Calculated properties

1. HgGa4As4S [R3m]: DFT (r2SCAN) compression modulus 69 GPa